{"formula": "KLiCdSe2", "sg": "I-4m2", "xc": "r2SCAN", "direction-averaged hole mass m_h (harmonic mean) [m₀]": 0.599}
{"formula": "LiVSe₃", "sg": "Cm, #8", "xc": "r2SCAN+D3(BJ)-ATM", "direction-averaged hole mass m_h (harmonic mean) [m₀]": 1.252}